First-principles data

Al1 As1 Ta1 (space group #5) / PET-OMat-S (machine-learned potential) / volume of the conventional unit cell (18 atoms): 296.0 Å³
B3 Ba1 Ca3 Li1 N6 (space group #166) / hybrid DFT (HSE06) / unit cell volume (hexagonal axes, Z = 3): 569.7 Å³
Ba2 O6 Sn1 Ti1 (space group #225) / DFT (PBE) / unit cell volume: 555.3 Å³ / number of atoms in the cell: 40 / volume per atom: 13.88 Å³
Ge1 Hf1 O8 Sn1 Zr1 (space group #82) / SevenNet-0+D3(BJ) (machine-learned potential) / cell volume V (24 atoms): 266.3 Å³ / volume per atom: 11.09 Å³